Calculated properties

r²SCAN run on CdI2-type platinic oxide finished: magnetic moment = 0.00 μB/formula unit
r2SCAN+rVV10 run on CsKTcI6 in P312 finished: magnetic moment = 0.00 μB/formula unit
PBE run on Sc2Nb3Si4 in P21/c finished: magnetic moment = 0.00 μB/formula unit
r²SCAN run on L10 NiPt in P4/mmm finished: magnetic moment = 1.23 μB/formula unit
r²SCAN run on Sr4CaYCu4Ga2O14 in C2 finished: magnetic moment = 0.00 μB/formula unit
PBE run on V2SiO7 in C2 finished: magnetic moment = 0.00 μB/formula unit
LDA run on YNpSb2 in P4/mmm (remark: another spin order may be lower) finished: magnetic moment = 3.87 μB/formula unit
r2SCAN+rVV10 run on monopotassium sulfate in P21/m finished: magnetic moment = 0.00 μB/formula unit
LDA run on scacchite (manganous chloride) in R-3m (remark: not the ground state) finished: magnetic moment = 5.00 μB/formula unit
r²SCAN run on Hf2V4Al3C3 in C2/c finished: magnetic moment = 0.00 μB/formula unit
PBE+U run on CaCo2O3 in Pmmn finished: magnetic moment = 0.00 μB/formula unit
LDA run on Pb2NbRuO6 in P4/mmm (remark: another spin order may be lower) finished: magnetic moment = 0.90 μB/formula unit